Simulation summary

orthorhombic Pd2RhZr3 [Cmmm] was studied in r2SCAN, where its unit-cell volume equals 219.5 Å³, its number of atoms in the cell equals 12 and its volume per atom equals 18.29 Å³.

Within r2SCAN+U, trigonal CrRb2F6 [P-3m1] is found to have a unit-cell volume of 140.5 Å³, a number of atoms in the cell of 9 and a volume per atom of 15.61 Å³.

TiRh [P4/mmm] was studied in r2SCAN+rVV10, where its unit-cell volume equals 29.18 Å³ and its number of formula units Z equals 1.

Within r2SCAN, tetragonal CuMn2Zr3 [P4/mmm] is found to have a unit-cell volume (Z = 1) of 111.1 Å³.